First-principles data

| Crystal | Space group | Theory | Remark | Result |
|---|---|---|---|---|
| cubic Os<sub>6</sub>UThB<sub>2</sub> | Fm-3m, #225 | DFT-r2SCAN | - | total magnetization 0.57 μB per formula unit |
| tetragonal Be<sub>2</sub>Rh<sub>2</sub>Eu | I4/mmm, #139 | DFT-PBE | - | total spin moment 6.74 μB/formula unit |
| Mn4CuZnGa2 | R-3m | DFT-r2SCAN | the magnetic order is undecided | magnetic moment per formula unit 0.00 μB |
| Sr2CrRuO6 | P-3m1 | DFT-r2SCAN | - | total magnetization 0.00 μB per formula unit |
| cubic FeBaO<sub>3</sub> | Pm-3m, #221 | PBEsol+SOC | - | magnetic moment 3.47 μB/formula unit |
| MgNiO2 | P4/mmm | r²SCAN+U+rVV10 | - | total spin moment 0.00 μB per formula unit |
| Fe2Pt | I4/mmm | DFT-r2SCAN | - | magnetic moment 0.00 μB per formula unit |
| orthorhombic CuCs<sub>2</sub>Cl<sub>4</sub> | Pnma, #62 | revPBE | in its own antiferromagnetic order | total magnetic moment 0.00 μB per formula unit |
| orthorhombic Ni<sub>5</sub>Hf<sub>2</sub>N | Cmcm, #63 | DFT-r2SCAN | the magnetic order is undecided | net moment 0.90 μB/formula unit |
| tetragonal Zr<sub>4</sub>Sc<sub>4</sub>C<sub>7</sub> | I4/mmm, #139 | DFT-r2SCAN | the magnetic order is undecided | magnetic moment 1.00 μB/formula unit |
| hexagonal Pt<sub>6</sub>CaNa<sub>3</sub>B<sub>2</sub> | P6/mmm, #191 | DFT-r2SCAN | - | total magnetic moment per formula unit 0.00 μB |
| Co4CuNiAl2 | Cmmm | DFT-r2SCAN | another spin order may be lower | magnetic moment per formula unit 6.18 μB |
| cubic MnTe<sub>2</sub> | Pa-3, #205 | DFT-HSE06 | other calculations of this phase find no net moment | net moment m per formula unit 3.87 Bohr magnetons |
| MnGa4 | Im-3m | LAK | in its own antiferromagnetic order | total spin moment 0.00 μB per formula unit |
| trigonal Al<sub>2</sub>MgAs<sub>2</sub>Se<sub>4</sub> | P-3m1, #164 | optB86b-vdW | - | net magnetic moment 0.00 μB/formula unit |
| Sr2BiF | P21/c | DFT-r2SCAN | - | total magnetization 0.00 μB per formula unit |